formula  space group  functional  result
NbNiAl  Imma  DFT-r2SCAN  largest atomic moment 0.34 μB; magnetisation 0.00 T; size of the spin polarisation at Fermi level 0.00 %; lead of parallel spins over the best other order -4 meV per magnetic atom
CaMn2Fe14O24  Cm  r²SCAN+U  largest atomic moment 3.97 μB; magnetisation 1.00 T; lead of parallel spins over the best other order -150 meV per magnetic atom